First-principles data

SrAg₂S₂ (strontium silver sulfide) (P3̄m1), mobile holes (h⁺) by r2SCAN+SOC → thermopower S with 1e+18 carriers/cm³ at 900 K 771 μV K⁻¹, thermopower S with 1e+19 carriers/cm³ at 900 K 581 μV K⁻¹, thermopower S with 1e+20 carriers/cm³ at 900 K 384 μV K⁻¹, thermopower S with 1e+21 carriers/cm³ at 900 K 195 μV K⁻¹
PdSO₃ (palladium sulfite) (P2₁/m), mobile holes (h⁺) by r2SCAN+SOC (remark: The undoped crystal's own electrons and holes change the coefficient by 10 μV/K or more up to 10¹⁹ per cm³ at 900 K, and the second set's often at heavier doping and lower temperature too. Those values hang on the gap, and on giving electrons and holes the same relaxation time. r2SCAN usually makes a gap too narrow. HSE06 gives these bands a gap of 2.38 eV) → thermopower S with 1e+18 carriers/cm³ at 900 K 44 μV K⁻¹, thermopower S with 1e+19 carriers/cm³ at 900 K 568 μV K⁻¹, thermopower S with 1e+20 carriers/cm³ at 900 K 389 μV K⁻¹, thermopower S with 1e+21 carriers/cm³ at 900 K 200 μV K⁻¹
BaTi₆O₁₃ (barium hexatitanate) (P1̄), mobile holes (h⁺) by r2SCAN+SOC → thermopower S with 1e+18 carriers/cm³ at 900 K 812 μV K⁻¹, thermopower S with 1e+19 carriers/cm³ at 900 K 614 μV K⁻¹, thermopower S with 1e+20 carriers/cm³ at 900 K 416 μV K⁻¹, thermopower S with 1e+21 carriers/cm³ at 900 K 223 μV K⁻¹
Ca₃W₂N₆ (calcium tungsten nitride) (I4/mmm), mobile holes (h⁺) by r2SCAN+SOC (remark: The undoped crystal's own electrons and holes change the coefficient by 10 μV/K or more up to 10²¹ per cm³ at 300 K, up to 10²¹ at 600 K and up to 10²¹ at 900 K, and the second set's often at heavier doping and lower temperature too. Those values hang on the overlap, and on giving electrons and holes the same relaxation time. r2SCAN can close a real gap. HSE06 gives these bands no gap) → thermopower S with 1e+18 carriers/cm³ at 900 K 5 μV K⁻¹, thermopower S with 1e+19 carriers/cm³ at 900 K 5 μV K⁻¹, thermopower S with 1e+20 carriers/cm³ at 900 K 6 μV K⁻¹, thermopower S with 1e+21 carriers/cm³ at 900 K 10 μV K⁻¹
BaHfO₆SrZr (P2₁), n-type conduction by r2SCAN+SOC → thermopower S with 1e+18 carriers/cm³ at 900 K -690 μV K⁻¹, thermopower S with 1e+19 carriers/cm³ at 900 K -492 μV K⁻¹, thermopower S with 1e+20 carriers/cm³ at 900 K -301 μV K⁻¹, thermopower S with 1e+21 carriers/cm³ at 900 K -140 μV K⁻¹
CuSSrTe₂Y (Cmcm), mobile holes (h⁺) by r2SCAN+SOC (remark: The undoped crystal's own electrons and holes change the coefficient by 10 μV/K or more up to 10¹⁸ per cm³ at 900 K, and the second set's often at heavier doping and lower temperature too. Those values hang on the gap, and on giving electrons and holes the same relaxation time. r2SCAN usually makes a gap too narrow. HSE06 gives these bands a gap of 1.04 eV) → thermopower S with 1e+18 carriers/cm³ at 900 K 255 μV K⁻¹, thermopower S with 1e+19 carriers/cm³ at 900 K 418 μV K⁻¹, thermopower S with 1e+20 carriers/cm³ at 900 K 240 μV K⁻¹, thermopower S with 1e+21 carriers/cm³ at 900 K 93 μV K⁻¹
Pr₂O₂S (praseodymium oxysulfide) (P3̄m1), n-type conduction by DFT-HSE06 → thermopower S with 1e+18 carriers/cm³ at 900 K -645 μV K⁻¹, thermopower S with 1e+19 carriers/cm³ at 900 K -447 μV K⁻¹, thermopower S with 1e+20 carriers/cm³ at 900 K -255 μV K⁻¹, thermopower S with 1e+21 carriers/cm³ at 900 K -104 μV K⁻¹
anhydrite-type sodium perchlorate, mobile holes (h⁺) by HSE06+SOC (remark: The holes are so heavy that they may hop rather than move in bands, which the calculation assumes) → thermopower S with 1e+18 carriers/cm³ at 900 K 899 μV K⁻¹, thermopower S with 1e+19 carriers/cm³ at 900 K 700 μV K⁻¹, thermopower S with 1e+20 carriers/cm³ at 900 K 502 μV K⁻¹, thermopower S with 1e+21 carriers/cm³ at 900 K 304 μV K⁻¹
CdZn₂Te₃ (cadmium zinc telluride) (Cc), n-type conduction by HSE06+SOC → thermopower S with 1e+18 carriers/cm³ at 900 K -365 μV K⁻¹, thermopower S with 1e+19 carriers/cm³ at 900 K -183 μV K⁻¹, thermopower S with 1e+20 carriers/cm³ at 900 K -96 μV K⁻¹
scheelite-type samarium arsenate, n-type conduction by r2SCAN+SOC → thermopower S with 1e+18 carriers/cm³ at 900 K -737 μV K⁻¹, thermopower S with 1e+19 carriers/cm³ at 900 K -540 μV K⁻¹, thermopower S with 1e+20 carriers/cm³ at 900 K -348 μV K⁻¹, thermopower S with 1e+21 carriers/cm³ at 900 K -175 μV K⁻¹
B₃H₁₁LiN (Cc), mobile holes (h⁺) by HSE06+SOC (remark: The holes are so heavy that they may hop rather than move in bands, which the calculation assumes) → thermopower S with 1e+18 carriers/cm³ at 900 K 836 μV K⁻¹, thermopower S with 1e+19 carriers/cm³ at 900 K 637 μV K⁻¹, thermopower S with 1e+20 carriers/cm³ at 900 K 439 μV K⁻¹, thermopower S with 1e+21 carriers/cm³ at 900 K 241 μV K⁻¹
SrV₂O₆ (strontium metavanadate) (Pnma), mobile holes (h⁺) by HSE06+SOC (remark: The holes are so heavy that they may hop rather than move in bands, which the calculation assumes) → thermopower S with 1e+18 carriers/cm³ at 900 K 891 μV K⁻¹, thermopower S with 1e+19 carriers/cm³ at 900 K 692 μV K⁻¹, thermopower S with 1e+20 carriers/cm³ at 900 K 494 μV K⁻¹, thermopower S with 1e+21 carriers/cm³ at 900 K 297 μV K⁻¹